At the r²SCAN+rVV10 level, the 119Sn Mössbauer spectrum of AuSnTe in P213, No. 198 shows a tin isomer shift referenced to SnO2 or CaSnO3 of 2.65 mm/s, a QS(Sn) of -0.69 mm/s, a Vzz(Sn) of 8.28 ×10²¹ V/m² and an EFG asymmetry parameter η at the Sn site of 0.00.
At the PET-MAD-S 1.6 (machine-learned potential) level, Ag2GaAl6 in C2/m, No. 12 (remark: doubtful) shows a formation energy per atom of 0.02 eV/atom.
At the hybrid DFT (HSE06) level, a sulvanite copper niobium sulfide(100) slab in P-43m, No. 215 (outermost layer a half-occupied layer of Cu, subsurface 2 S, from the bulk band edges) shows a valence band maximum below the vacuum level of 5.29 eV.
According to hybrid DFT (HSE06), BaCu2HfS4 in I222, No. 23 (+2.4% axial strain along [100] at fixed cross-section) has a computed band gap Eg of 2.38 eV.
According to r²SCAN+SOC, NiPd12Cu3 in P4/mmm, No. 123 has a Ni orbital moment for magnetization along the c axis of 0.079 μB and a Ni orbital magnetic moment (spin quantization axis along a) of 0.098 μB.
According to r²SCAN+rVV10, Ga5As3Se3 in Pmm2, No. 25 has a density of states effective mass for electrons of 0.12 m0, a NC (300 K) of 1e+18 cm⁻³, an energy separation between the two lowest conduction bands of 0.74 eV, a hole effective mass mh* of 0.86 m0, a DOS effective mass m*_DOS (holes) of 2.0 m0 and an effective density of states in the valence band at 300 K of 7e+19 cm⁻³.
According to DFT (r2SCAN), ScHf2Co3 in P4/mmm has a plasma frequency ωp of 4.14 eV, an rms electron group velocity at EF of 5.41 ×10⁵ m/s, a resistivity–mean free path product (ρλ) of 16.1 ×10⁻¹⁶ Ω m², a plasma frequency along the direction where it is lowest of 3.68 eV, a largest principal plasma frequency of 4.35 eV and a ρ × λ (best axis) of 14.8 ×10⁻¹⁶ Ω m².
According to DFT (r2SCAN), TiW4Si10 in I4/mmm, No. 139 has a Vzz(Ti) of -0.59 ×10²¹ V/m², an EFG asymmetry parameter η at the Ti site of 0.00, an abs(CQ) for Ti of 3.50 MHz and a highest nuclear quadrupole resonance frequency of titanium of 0.749 MHz.